Task: estimate the DFT (r2SCAN) result for Y2Rh5P2 (space group P4/mmm).
Answer: spectral width of the indefinite-permittivity range 0.00 eV and average imaginary part of the interband relative permittivity (800–2500 nm) 40

Q: What does DFT (r2SCAN) give for LaY3Cu2 (space group P4/mmm)?
A: The spectral width of the indefinite-permittivity range is 0.00 eV and the average imaginary part of the interband relative permittivity (800–2500 nm) is 38.

Q: What does DFT (r2SCAN) give for L10 NiZn?
A: The spectral width of the indefinite-permittivity range is 0.00 eV and the average imaginary part of the interband relative permittivity (800–2500 nm) is 20.

Q: What does r2SCAN+rVV10 give for La4YS4 (space group I4/m)?
A: The spectral width of the indefinite-permittivity range is 0.00 eV and the average imaginary part of the interband relative permittivity (800–2500 nm) is 26.

Task: estimate the DFT (r2SCAN) result for SrAu2SnGe (space group P4/nmm).
Answer: spectral width of the indefinite-permittivity range 0.00 eV and average imaginary part of the interband relative permittivity (800–2500 nm) 23

Q: What does DFT (r2SCAN) give for LaNi4Ge2 (space group I4/mcm)?
A: The spectral width of the indefinite-permittivity range is 0.00 eV and the average imaginary part of the interband relative permittivity (800–2500 nm) is 31.

Q: What does DFT (r2SCAN) give for Ni8SiB2 (space group C2/m)?
A: The spectral width of the indefinite-permittivity range is 0.00 eV and the average imaginary part of the interband relative permittivity (800–2500 nm) is 50.

Q: What does DFT (r2SCAN) give for Ta4Nb3Sn (space group P4/mmm)?
A: The spectral width of the indefinite-permittivity range is 0.00 eV and the average imaginary part of the interband relative permittivity (800–2500 nm) is 44.

Q: What does DFT (r2SCAN) give for ScTi2N (space group Cmmm)?
A: The spectral width of the indefinite-permittivity range is 0.00 eV and the average imaginary part of the interband relative permittivity (800–2500 nm) is 25.

Q: What does DFT (r2SCAN) give for NbSi (space group Pnma)?
A: The spectral width of the indefinite-permittivity range is 0.00 eV and the average imaginary part of the interband relative permittivity (800–2500 nm) is 35.

Q: What does r2SCAN+rVV10 give for Y4SbAs2Se (space group P2/m)?
A: The spectral width of the indefinite-permittivity range is 0.00 eV and the average imaginary part of the interband relative permittivity (800–2500 nm) is 1.5.

Q: What does DFT (r2SCAN) give for Sr2Au4GaSn3 (space group P-4m2)?
A: The spectral width of the indefinite-permittivity range is 0.00 eV and the average imaginary part of the interband relative permittivity (800–2500 nm) is 27.